Calculated properties

FeNi3Si2 [P-3m1]
functional: GGA-PBE
unit cell volume (6 atoms): 65.74 Å³

ordered Sn0.5Ge0.5 [P63mc]
functional: MACE-MPA-0 (machine-learned potential)
unit cell volume: 114.6 Å³
number of atoms in the cell: 4
volume per atom: 28.65 Å³